Q: What does DFT (LDA) give for the (11-20) facet of Rb2NaAs (No. 194) (thickness t = 10.8 Å)?
A: The surface ionization energy is 2.82 eV.